Rh3Pt2Ga3 (space group Immm) by r²SCAN -> volume-normalised absorption cross-section of a small spherical particle in water over 400–700 nm 18 μm²/μm³, volume-normalised absorption cross-section of a small spherical particle in water over 700–1350 nm 4.9 μm²/μm³
Ba2Sn2Sb2As (space group C2/m, monoclinic) by r²SCAN+rVV10 -> volume-normalised absorption cross-section of a small spherical particle in water over 400–700 nm 11 μm²/μm³, volume-normalised absorption cross-section of a small spherical particle in water over 700–1350 nm 4.7 μm²/μm³
Y4AuGa12 (space group Im-3m, cubic) by r²SCAN -> volume-normalised absorption cross-section of a small spherical particle in water over 400–700 nm 11 μm²/μm³, volume-normalised absorption cross-section of a small spherical particle in water over 700–1350 nm 3.3 μm²/μm³
Cu4Au5Ga2 (space group C2/m, monoclinic) by r²SCAN -> volume-normalised absorption cross-section of a small spherical particle in water over 400–700 nm 20 μm²/μm³, volume-normalised absorption cross-section of a small spherical particle in water over 700–1350 nm 2.3 μm²/μm³
Mg8IrAg2 (space group C2/m, monoclinic) by r²SCAN -> volume-normalised absorption cross-section of a small spherical particle in water over 400–700 nm 17 μm²/μm³, volume-normalised absorption cross-section of a small spherical particle in water over 700–1350 nm 3.5 μm²/μm³
Y3Cu2Ga9 (space group Immm, orthorhombic) by r²SCAN -> volume-normalised absorption cross-section of a small spherical particle in water over 400–700 nm 12 μm²/μm³, volume-normalised absorption cross-section of a small spherical particle in water over 700–1350 nm 4.4 μm²/μm³
ScCr2C2 (space group Fddd) by r²SCAN -> volume-normalised absorption cross-section of a small spherical particle in water over 400–700 nm 16 μm²/μm³, volume-normalised absorption cross-section of a small spherical particle in water over 700–1350 nm 5.7 μm²/μm³
MnNiCuIn (space group F-43m, cubic) by r²SCAN -> volume-normalised absorption cross-section of a small spherical particle in water over 400–700 nm 23 μm²/μm³, volume-normalised absorption cross-section of a small spherical particle in water over 700–1350 nm 6.4 μm²/μm³
PdGa2Sn (space group P2_1/m, monoclinic) by r²SCAN -> volume-normalised absorption cross-section of a small spherical particle in water over 400–700 nm 9.6 μm²/μm³, volume-normalised absorption cross-section of a small spherical particle in water over 700–1350 nm 2.7 μm²/μm³
Hf2PdCu3Al2 (space group P3m1) by r²SCAN -> volume-normalised absorption cross-section of a small spherical particle in water over 400–700 nm 13 μm²/μm³, volume-normalised absorption cross-section of a small spherical particle in water over 700–1350 nm 6.3 μm²/μm³
Er2NiAs2 (space group P6_3/mmc, hexagonal) by r²SCAN -> volume-normalised absorption cross-section of a small spherical particle in water over 400–700 nm 13 μm²/μm³, volume-normalised absorption cross-section of a small spherical particle in water over 700–1350 nm 5.2 μm²/μm³
Ca3Ga4Ge2 (space group C2/m, monoclinic) by r²SCAN -> volume-normalised absorption cross-section of a small spherical particle in water over 400–700 nm 11 μm²/μm³, volume-normalised absorption cross-section of a small spherical particle in water over 700–1350 nm 6.0 μm²/μm³
La4ZnGa3 (space group I4/mmm, tetragonal) by r²SCAN -> volume-normalised absorption cross-section of a small spherical particle in water over 400–700 nm 16 μm²/μm³, volume-normalised absorption cross-section of a small spherical particle in water over 700–1350 nm 3.8 μm²/μm³
BaLaZn2Ge2 (space group P-3m1) by r²SCAN -> volume-normalised absorption cross-section of a small spherical particle in water over 400–700 nm 15 μm²/μm³, volume-normalised absorption cross-section of a small spherical particle in water over 700–1350 nm 3.3 μm²/μm³
YIn4 (space group Imma, orthorhombic) by r²SCAN -> volume-normalised absorption cross-section of a small spherical particle in water over 400–700 nm 9.6 μm²/μm³, volume-normalised absorption cross-section of a small spherical particle in water over 700–1350 nm 2.6 μm²/μm³
PtCuAuZn (space group Pmmm, orthorhombic) by r²SCAN -> volume-normalised absorption cross-section of a small spherical particle in water over 400–700 nm 19 μm²/μm³, volume-normalised absorption cross-section of a small spherical particle in water over 700–1350 nm 4.1 μm²/μm³
VCrCoIr (space group Pmmm) by r²SCAN -> volume-normalised absorption cross-section of a small spherical particle in water over 400–700 nm 8.5 μm²/μm³, volume-normalised absorption cross-section of a small spherical particle in water over 700–1350 nm 2.9 μm²/μm³
TaAlGe (space group Fdd2, orthorhombic) by r²SCAN -> volume-normalised absorption cross-section of a small spherical particle in water over 400–700 nm 11 μm²/μm³, volume-normalised absorption cross-section of a small spherical particle in water over 700–1350 nm 5.0 μm²/μm³
potassium ytterbium selenide (space group R-3m, rhombohedral) by r²SCAN+rVV10 -> volume-normalised absorption cross-section of a small spherical particle in water over 400–700 nm 2.3 μm²/μm³, volume-normalised absorption cross-section of a small spherical particle in water over 700–1350 nm 7.3 μm²/μm³
La2NiRhBi4 (space group P-4m2, tetragonal) by r²SCAN+rVV10 -> volume-normalised absorption cross-section of a small spherical particle in water over 400–700 nm 21 μm²/μm³, volume-normalised absorption cross-section of a small spherical particle in water over 700–1350 nm 6.5 μm²/μm³
Ba3Zn2In3 (space group C2/m) by r²SCAN -> volume-normalised absorption cross-section of a small spherical particle in water over 400–700 nm 25 μm²/μm³, volume-normalised absorption cross-section of a small spherical particle in water over 700–1350 nm 6.1 μm²/μm³
Ti4MoRh3 (space group I4/mmm, tetragonal) by r²SCAN -> volume-normalised absorption cross-section of a small spherical particle in water over 400–700 nm 9.1 μm²/μm³, volume-normalised absorption cross-section of a small spherical particle in water over 700–1350 nm 3.7 μm²/μm³
Sc6Ni5Ge (space group Cmmm, orthorhombic) by r²SCAN -> volume-normalised absorption cross-section of a small spherical particle in water over 400–700 nm 16 μm²/μm³, volume-normalised absorption cross-section of a small spherical particle in water over 700–1350 nm 12 μm²/μm³
Ba2Ag4GeBi3 (space group P-4m2) by r²SCAN+rVV10 -> volume-normalised absorption cross-section of a small spherical particle in water over 400–700 nm 16 μm²/μm³, volume-normalised absorption cross-section of a small spherical particle in water over 700–1350 nm 11 μm²/μm³